{"formula": "Ca₂PtZn", "sg": "Amm2, no. 38", "xc": "r²SCAN", "average QTAIM charge of Ca [e]": 1.35, "average QTAIM charge of Pt [e]": -1.94, "average QTAIM charge of Zn [e]": -0.76}
{"formula": "CaSe₃Sn₂", "sg": "Immm, no. 71", "case": "sheared by +1.5% between the [001] and [010] axes", "xc": "GGA-PBEsol", "min. optical phonon freq. at Γ (imag. as negative) [1/cm]": 57.67}
{"formula": "sulvanite-type Cu₃S₄Ta", "case": "electrons in the conduction band", "xc": "r²SCAN with spin–orbit coupling", "S at carrier concentration 1e+18 cm⁻³ and T = 600 K [μV K⁻¹]": -719, "S at carrier concentration 1e+19 cm⁻³ and T = 600 K [μV K⁻¹]": -520, "S at carrier concentration 1e+20 cm⁻³ and T = 600 K [μV K⁻¹]": -323, "S at carrier concentration 1e+21 cm⁻³ and T = 600 K [μV K⁻¹]": -133}
{"formula": "Br₅GaH₂", "sg": "P1, no. 1", "xc": "rVV10", "theoretical band gap [eV]": 2.8}